Calculated properties

LiCdI3 (space group C2/m)
functional: rev-vdW-DF2
conduction-band effective mass: 0.33 m0

Cd₃Na₂Si₃O₁₀ (space group C2/c)
functional: DFT (r2SCAN)
conduction-band effective mass: 0.43 m0

CTe₂ (carbon ditelluride) (space group Pbcn), -0.8% biaxial strain in the (001) plane
functional: HSE06+D3
remark: doubtful
conduction-band effective mass: 0.72 m0

CsPaTeO6 (space group Imma)
functional: DFT (r2SCAN)
conduction-band effective mass: 2.00 m0

SnPdTe₃ (space group C2/m)
functional: r²SCAN+rVV10
conduction-band effective mass: 0.51 m0

IrCs₃F₆ (space group C2/m)
functional: DFT (r2SCAN)
conduction-band effective mass: 3.20 m0

OsCs₃O₅ (space group Cmcm)
functional: DFT (r2SCAN)
conduction-band effective mass: 3.80 m0

C₁₂H₈N₄O₁₄Pr₂ (space group C2/c)
functional: r²SCAN+rVV10
conduction-band effective mass: 11.00 m0

GeI₂ (germanium(II) iodide) (space group R3̄m), 2D slab, 2 layers
functional: HISS
conduction-band effective mass: 0.22 m0

Ba3Sn2As4 (space group C2/c)
functional: r²SCAN+rVV10
conduction-band effective mass: 0.46 m0

PuIn₂Ba₃O₉ (space group P3̄m1)
functional: DFT (r2SCAN)
conduction-band effective mass: 20.00 m0

GaCd₂LiS₄ (space group I4̄2m)
functional: DFT (LDA)
conduction-band effective mass: 0.20 m0

MgSnO₃ (magnesium metastannate) (space group Cmcm)
functional: TPSS
conduction-band effective mass: 0.25 m0

SrLi₃P₂ (space group C2/m)
functional: DFT (r2SCAN)
conduction-band effective mass: 0.62 m0

TmSm₂Cs₃Se₆ (space group C2/m)
functional: r²SCAN+rVV10
conduction-band effective mass: 0.47 m0

Ca6ThTe8 (space group Fm-3m)
functional: r²SCAN+rVV10
conduction-band effective mass: 0.46 m0

TlHF₃ (space group C2/c)
functional: DFT (r2SCAN)
conduction-band effective mass: 2.10 m0

Ca₂MnO₄ (dicalcium manganate) (space group Cmce)
functional: r²SCAN+U
conduction-band effective mass: 0.46 m0

MgHg2Be3S6 (space group Cm)
functional: DFT (r2SCAN)
conduction-band effective mass: 0.32 m0

AlGaAgNaO₄ (space group Pc)
functional: r²SCAN+rVV10, without spin-orbit coupling, over all directions
conduction-band effective mass: 0.39 m0

SrBaF₄ (space group P4/mmm)
functional: DFT (r2SCAN)
conduction-band effective mass: 0.60 m0

ZnAlF₅·2H₂O (space group Imma)
functional: DFT (r2SCAN)
conduction-band effective mass: 0.54 m0

Ba4Cl3FAt4 (space group I-42m)
functional: SCAN+rVV10
conduction-band effective mass: 0.48 m0

cubic Na3SbSe4 (space group I-43m)
functional: r²SCAN+rVV10
conduction-band effective mass: 0.59 m0